{"compound": "Rb3Mn2Pd2F12", "space_group": "Cmmm", "method": "r2SCAN+U", "total magnetic moment [μB per formula unit]": 0.00}
{"compound": "Sr3Zr2O7", "space_group": "I4/mmm", "method": "r2SCAN+rVV10", "magnetic moment per formula unit [μB]": 0.00}
{"compound": "Co2NbSi", "space_group": "Fm-3m", "method": "DFT-r2SCAN", "M_tot per f.u. [μ_B]": 2.94}
{"compound": "CaAsP2", "space_group": "P-1", "method": "DFT-r2SCAN", "total spin moment per formula unit [μB]": 0.00}
{"compound": "ScInSb2B3N3Te6", "space_group": "P3", "method": "rev-vdW-DF2", "magnetic moment per formula unit [μB]": 0.00}
{"compound": "Sr2LaUS6", "space_group": "P2_1/c", "method": "r2SCAN+rVV10", "net magnetic moment [μB/formula unit]": 0.00}
{"compound": "ZrMnAl", "space_group": "Imma", "method": "DFT-r2SCAN", "net magnetic moment [μB per formula unit]": 2.39}
{"compound": "AcBiOTeS", "space_group": "P4/nmm", "method": "vdW-DF3-opt2", "total spin moment [μB per formula unit]": 0.00}
{"compound": "CaFeAlGe2", "space_group": "P3m1", "method": "DFT-r2SCAN", "total spin moment per formula unit [μB]": 0.00}
{"compound": "NaCo3Ru4O12", "space_group": "Im-3", "method": "DFT-r2SCAN", "total magnetic moment [μB per formula unit]": 0.00}
{"compound": "Rb4As3", "space_group": "Cmcm", "method": "r2SCAN+rVV10", "magnetic moment [μB/formula unit]": 0.00}
{"compound": "RhPdCu3Be5", "space_group": "R3m", "method": "HSE06+D3", "net magnetic moment [μB per formula unit]": 0.00}
{"compound": "Mn3Cu", "space_group": "Pm-3m", "method": "DFT-r2SCAN", "remark": "other calculations of this phase find no net moment", "total magnetic moment [μB per formula unit]": 9.95}
{"compound": "Ta2Cr2C3", "space_group": "R-3m", "method": "DFT-r2SCAN", "M_tot per f.u. [μ_B]": 0.00}
{"compound": "Fe3Co2Ni7", "space_group": "C2", "method": "DFT-PBEsol", "remark": "another spin order may be lower", "total magnetic moment [μB/formula unit]": 15.48}
{"compound": "tetragonal La2CoO4", "space_group": "I4/mmm", "method": "PW91", "remark": "other calculations of this phase find no net moment", "net moment per formula unit [μB]": 2.06}
{"compound": "6R-lead diiodide", "method": "rev-vdW-DF2", "total magnetic moment per formula unit [μB]": 0.00}
{"compound": "NbW", "space_group": "Cmmm", "method": "r2SCAN+rVV10", "total magnetic moment [μB per formula unit]": 0.00}
{"compound": "BiSc3O6", "space_group": "R-3", "method": "r2SCAN+rVV10", "net moment [μB/formula unit]": 0.00}
{"compound": "SrBe2(BO3)(PO4)", "space_group": "Pc", "method": "DFT-r2SCAN", "net moment [μB/formula unit]": 0.00}
{"compound": "NaY7Ag2Si6As4", "space_group": "R3m", "method": "DFT-r2SCAN", "net moment [μB/formula unit]": 0.00}
{"compound": "MnFeAs", "space_group": "P-62m", "method": "DFT (LDA)", "remark": "other calculations of this phase find no net moment", "magnetic moment [μB/formula unit]": 4.28}
{"compound": "Nd3Zn2Cl2", "space_group": "I4/mmm", "method": "r2SCAN+rVV10", "remark": "4f moments left out; the magnetic order is undecided", "total spin moment [μB/formula unit]": 0.03}
{"compound": "CdNiO2", "space_group": "R-3m", "method": "LAK", "remark": "other calculations of this phase find no net moment", "magnetic moment [μB/formula unit]": 2.0}